Simulation summary

NpAl2 intermetallic (space group Fd-3m) was studied in r²SCAN, where its conventional cell volume equals 485.0 Å³, its number of formula units Z equals 8 and its volume per atom equals 20.21 Å³.